First-principles data

At the r2SCAN+U+rVV10 level, KVWCl6 [P312] shows a formation energy of -1.53 eV/atom. At the r2SCAN+rVV10 level, HfTiCCl2 [P-3m1] shows a formation energy of -1.68 eV/atom. At the HSE06+D3 level, Sc2O2IBr [C2/m] shows a formation energy of -2.90 eV/atom. According to PBEsol, CdSe [P6_3/mmc] has a formation energy of -0.44 eV/atom. Measurements on CdSe (α, P63mc) find a formation enthalpy of -143.1 kJ/mol, or -0.7416 eV/atom (298.15 K, selected value from second and third law evaluations, vapour pressure and EMF).